Simulation summary

Crystal	Symmetry	Method	Mean linear expansion coefficient α at 300 K [10⁻⁶/K]	Gruneisen gamma at 300 K	Cp (300 K) [J/(mol K)]	Entropy at 298.15 K [J/(mol K)]
A15 Mo3Sn	Pm-3n	PET-OMAD-S (machine-learned potential)	6.661	1.875	94.12	118.96